First-principles data

[DFT-r2SCAN] LiNi (P6̄m2, #187): volume = 11.0 Å³/atom